Computed values

Ti4RuAu [P4/mmm] was studied in rMS-RPBEl, where its unit cell volume equals 97.12 Å³ and its number of atoms in the cell equals 6. Be2Ge2P3Sb [C2] was studied in DFT-LDA, where its unit cell volume equals 296.7 Å³ and its number of formula units Z equals 2. Y2Pt6B [Fm-3m] was studied in GGA-PBEsol, where its unit cell volume (36 atoms) equals 575.9 Å³. Ba12MoSn2SbP12 [P1] was studied in r²SCAN+rVV10, where its unit cell volume equals 866.6 Å³ and its number of atoms in the cell equals 28.